{"formula": "Sn2HfSiO8", "sg": "Imm2", "xc": "GGA-PBEsol", "electron effective mass [m_e]": 0.29}
{"formula": "Fe3ZrHf2", "sg": "P4/mmm", "xc": "r²SCAN", "largest sphere-integrated spin magnetisation [μ_B]": 1.18}
{"formula": "ThY2Ce3N6", "sg": "C2/m", "xc": "r²SCAN", "DOS at EF with SOC [per eV per atom]": 0.50}
{"formula": "TaMg2N3", "sg": "C2/m", "xc": "r²SCAN", "remark": "has imaginary modes", "min. phonon freq. (imag. as negative) [cm⁻¹]": -39, "maximum phonon wavenumber [cm⁻¹]": 748, "highest zone-centre LO frequency [cm⁻¹]": 734}